Computed values

crystal  space group  theory  result
Cs2PdH4  P42/mnm  r2SCAN+rVV10  single-axis rms displacement u_rms (Cs, 298 K) 0.185 Å; single-axis rms displacement u_rms (Pd, 298 K) 0.163 Å; single-axis rms displacement u_rms (H, 298 K) 0.229 Å
TlCoUS3  Cmcm  r²SCAN  single-axis rms displacement u_rms (Tl, 298 K) 0.218 Å; single-axis rms displacement u_rms (Co, 298 K) 0.108 Å; single-axis rms displacement u_rms (U, 298 K) 0.091 Å; single-axis rms displacement u_rms (S, 298 K) 0.105 Å